Boltzmann equation in r2SCAN predicts that zircon-type YbVO₄ (remark: without scattering by spins) has a κ_L anisotropy (max/min) at 300 K from the r²SCAN phonon BTE of 1.29, a 300 K lattice thermal conductivity (LTC) in the lowest-κ direction from r2SCAN Boltzmann transport calculations of 5.01 W/m·K and an average lattice thermal conductivity at 300 K (r2SCAN) of 5.49 W/m·K.
Boltzmann equation in r2SCAN gives CeOs₄B₄ (P4₂/n) (remark: without scattering by electrons or spins) a κ_L anisotropy (max/min) at 300 K from the r²SCAN phonon BTE of 1.96, a 300 K lattice thermal conductivity (LTC) in the lowest-κ direction from r2SCAN Boltzmann transport calculations of 12.12 W/m·K and an average lattice thermal conductivity at 300 K (r2SCAN) of 16.0 W/m·K.